{"compound": "LaBiOSe₂", "space_group": "No. 166", "method": "HSE06+D3", "unit cell volume (hexagonal axes) [Å³]": 711.0, "number of formula units Z": 6}
{"compound": "WP", "space_group": "No. 187", "method": "DFT-PBEsol", "unit cell volume [Å³]": 28.56, "number of atoms in the cell": 2}
{"compound": "LiGe", "space_group": "No. 71", "method": "PET-OMat-S (machine-learned potential)", "volume of the unit cell [Å³]": 160.4, "number of formula units Z": 4}
{"compound": "ZrPd₆Bi", "space_group": "No. 123", "method": "DFT-PBEsol", "cell volume (Z = 1) [Å³]": 129.8, "volume per atom [Å³]": 16.23}
{"compound": "KNi₄Se₃", "space_group": "No. 123", "method": "r2SCAN+rVV10", "cell volume [Å³]": 138.7, "number of atoms in the cell": 8}
{"compound": "V₂O₅", "space_group": "No. 139", "method": "PET-OMAD-S (machine-learned potential)", "unit cell volume (14 atoms) [Å³]": 213.0}
{"compound": "SnGeO₄", "space_group": "No. 216", "method": "DFT (LDA)", "unit cell volume [Å³]": 561.4, "number of formula units Z": 4}
{"compound": "BiIrO₄", "space_group": "No. 14", "method": "DFT-r2SCAN", "cell volume V [Å³]": 303.1, "number of atoms in the cell": 24, "volume per atom [Å³]": 12.63}
{"compound": "rock-salt CaTe", "space_group": "No. 225", "method": "revPBE+D3(BJ)", "conventional cell volume (8 atoms) [Å³]": 243.9}
{"compound": "Rh₄Cu₁₅Au", "space_group": "No. 123", "method": "DFT-r2SCAN", "cell volume (20 atoms) [Å³]": 246.2}
{"compound": "Ca₂Nb₂O₇", "space_group": "No. 227", "method": "DFT-r2SCAN", "cell volume (88 atoms) [Å³]": 1136}
{"compound": "PaGeSe₃", "space_group": "No. 26", "method": "r2SCAN+rVV10", "unit cell volume (Z = 2) [Å³]": 285.8}